We ran r²SCAN+rVV10 on a film of Fm-3m DyH2(111) on Pnma TiSi(001) and found that its ideal work of separation is 2.38 J/m^2, its shortest nearest-neighbor distance across the interface is 1.89 Å and its contact potential difference is -1.05 eV.

When a film of Fd-3m MgSc2S4(100) on I4/mmm Ca4Sb2O(001) is calculated with r²SCAN+rVV10, the ideal work of separation is 0.74 J/m^2 and the shortest nearest-neighbor distance across the interface is 2.66 Å.

When a film of P31c Ge3N4(10-10) on Fm-3m NaCl(100) is calculated with r²SCAN+rVV10, the ideal work of separation is 0.807 J/m^2, the shortest nearest-neighbor distance across the interface is 2.20 Å and the interface dipole potential step ΔV is 0.642 eV.

We ran r²SCAN+rVV10 on a film of P63/mmc TaS2(0001) on Pm-3m PdCu3(111) and found that its ideal work of separation is 1.61 J/m^2, its shortest nearest-neighbor distance across the interface is 2.22 Å and its contact potential difference is 1.26 eV.

When Bi(0001) on Mo2B(101) (CuAl2 structure) is calculated with r²SCAN+rVV10, the ideal work of separation is 2.13 J/m^2, the contact angle (CA) is 0 deg and the interlayer distance at the interface is 1.68 Å.

When a film of R-3m AgInO2(01-12) on F-43m BP(110) is calculated with r²SCAN+rVV10, the ideal work of separation is 1.73 J/m^2, the shortest nearest-neighbor distance across the interface is 1.49 Å and the interface dipole potential step ΔV is -0.81 eV.

When P-3m1 ZrS2(0001) on P-62m CaAgP(10-10) is calculated with r²SCAN+rVV10, the ideal work of separation is 0.90 J/m^2, the shortest nearest-neighbor distance across the interface is 2.69 Å and the interface dipole potential step ΔV is 2.05 eV.

We ran r²SCAN+rVV10 on a film of Fm-3m Pt(110) on Pn-3m Ag2O(110) (remark: this method failed a lab check: work of separation) and found that its ideal work of separation is 2.41 J/m^2.

We ran r²SCAN+rVV10 on Fm-3m YH2(110) on P4/nmm WO3(001) (remark: this method failed a lab check: work of separation) and found that its ideal work of separation is 2.55 J/m^2.

When a film of Pnma YCuS2(100) on C2/c SrGeO3(10-1) is calculated with r²SCAN+rVV10, the ideal work of separation is 0.990 J/m^2, the shortest nearest-neighbor distance across the interface is 2.16 Å and the interface dipole potential step ΔV is 1.23 eV.

We ran r²SCAN+rVV10 on a film of P-6m2 TaN(11-20) on I-42d CuGaSe2(103) (remark: this method failed a lab check: work of separation) and found that its ideal work of separation is 2.40 J/m^2.

We ran r²SCAN+rVV10 on a film of I-42d CuGaTe2(110) on F-43m LiAlSi(110) and found that its ideal work of separation is 1.47 J/m^2, its shortest nearest-neighbor distance across the interface is 2.31 Å and its interface dipole potential step ΔV is 0.49 eV.

We ran r²SCAN+rVV10 on P63/mmc Os(0001) on R-3m Bi2Se3(0001) (remark: this method failed a lab check: work of separation) and found that its ideal work of separation is 1.32 J/m^2.

We ran r²SCAN+rVV10 on I4/mmm Bi2O2Se(101) on I-42d MgGeP2(001) and found that its ideal work of separation is 0.908 J/m^2, its shortest nearest-neighbor distance across the interface is 1.67 Å and its interface dipole potential step ΔV is -1.17 eV.

We ran r²SCAN+rVV10 on a film of Im-3m W(110) on P-3m1 PdTe2(0001) and found that its ideal work of separation is 2.45 J/m^2, its shortest nearest-neighbor distance across the interface is 2.67 Å and its contact potential difference is 0.09 eV.

We ran r²SCAN+rVV10 on a film of Pb(111) on B-type pentoxide-structured Ta2O5(100) (remark: this method failed a lab check: a work of adhesion's change between two substrates) and found that its ideal work of separation is 0.42 J/m^2, its interfacial work of adhesion (bounded above by 2γ of the metal) is 0.42 J/m^2 and its contact angle (CA) is 95 deg.

When a film of Sb(0001) on N-terminated δ-MoN-structured MoN(11−20) is calculated with r²SCAN+rVV10, the ideal work of separation is 0.38 J/m^2, the interfacial work of adhesion (bounded above by 2γ of the metal) is 0.38 J/m^2, the contact angle (CA) is 74 deg and the interlayer distance at the interface is 2.26 Å.

When a film of Fm-3m ZrC(100) on Fm-3m HoN(100), lattice match 2 is calculated with r²SCAN+rVV10 (remark: this method failed a lab check: work of separation), the ideal work of separation is 0.890 J/m^2.

We ran r²SCAN+rVV10 on a film of Pm-3m BaZrO3(110) on P42/nmc HfO2(100) and found that its ideal work of separation is 1.94 J/m^2, its shortest nearest-neighbor distance across the interface is 2.01 Å and its interface dipole potential step ΔV is 0.0293 eV.

When a film of Pnma Ca2SiO4(100) on F-43m CdSe(110) is calculated with r²SCAN+rVV10, the ideal work of separation is 0.613 J/m^2, the shortest nearest-neighbor distance across the interface is 2.24 Å and the interface dipole potential step ΔV is -2.19 eV.

When a film of P63/mmc Os(10-11) on Pnma Ir2Si(010) is calculated with r²SCAN+rVV10, the ideal work of separation is 5.64 J/m^2, the shortest nearest-neighbor distance across the interface is 2.45 Å and the contact potential difference is 0.183 eV.

When Fm-3m CaF2(110) on F-43m ZnS(110) is calculated with r²SCAN+rVV10, the ideal work of separation is 0.790 J/m^2, the shortest nearest-neighbor distance across the interface is 2.08 Å and the interface dipole potential step ΔV is -2.34 eV.

We ran r²SCAN+rVV10 on a film of Pa-3 MgTe2(100) on P21/c TaON(100) and found that its ideal work of separation is 1.10 J/m^2, its shortest nearest-neighbor distance across the interface is 2.02 Å and its interface dipole potential step ΔV is -0.135 eV.

When a film of P-3m1 Ag2F(10-10) on Pm-3m NbRh3(110) is calculated with r²SCAN+rVV10, the ideal work of separation is 2.77 J/m^2, the shortest nearest-neighbor distance across the interface is 2.01 Å and the contact potential difference is 1.03 eV.